DFT results

Compound, Space group, System, Method, Work function [eV]
(0001)-oriented ZrAuGa surface, P-6m2, -, r²SCAN, 2.90
(10-11)-oriented C14 HfAl2 surface, -, "outermost layer Hf, subsurface HfAl", r²SCAN, 3.54
(10-10)-oriented Sc2ReTc3 surface, P63/mmc, -, r²SCAN, 3.64
(100)-oriented CaNiPN surface, P4/nmm, 10.9 Å film, r2SCAN+rVV10, 3.35
(10-10)-oriented Sr2Ag3In6 surface, P-62m, 14.6 Å film, r²SCAN, 3.37
(10-10)-oriented Zr8NO2 surface, P-3m1, 5.8 Å film, r²SCAN, 3.15
(100)-oriented W2NiP3 surface, C2/m, 18.2 Å film, r2SCAN+SOC, 4.62
(100)-oriented V-phase Sc2AlSi2 surface, -, 13.1 Å film, r2SCAN+rVV10, 3.64
(103)-oriented Ta2VRe2 surface, I4/mmm, -, r²SCAN, 4.46
(100)-oriented Mg5La6Ag surface, Cmmm, 8.2 Å film, PBEsol, 3.25
(110)-oriented Co2GeP surface, P21/c, no spin, r²SCAN, 4.78
MgHf4N5, -, "(001)-oriented slab, about 9 Å thick ({100} on the underlying cubic axes), with Ca for the outermost Mg", r²SCAN, 1.56